Calculated properties

Calculations on monoclinic HfRhSr2O6 (No. 12) with HSE06 yield a theoretical VBM–CBM gap of 0.54 eV.
Calculations on orthorhombic ZnBaF4 (No. 36) with MS2 yield a formation energy of -3.08 eV/atom.
Calculations on olivine NiMgSiO4 with r²SCAN+U yield a stiffness matrix element C44 of 80.3 GPa, a stiffness matrix element C55 of 83.6 GPa and a stiffness matrix element C66 of 66.4 GPa.
Calculations on monoclinic C10H14N2O4Se (No. 4) with r²SCAN+rVV10 yield an average net Bader charge per C atom of 0.50 e, an average net Bader charge per H atom of 0.17 e, an average net Bader charge per O atom of -1.22 e, an average net Bader charge per N atom of -1.31 e and an average net Bader charge per Se atom of 0.10 e.